crystal; space group; method; spin magnetization [T]
CuMnGeS₄; Imma; r2SCAN with spin–orbit coupling; 0.32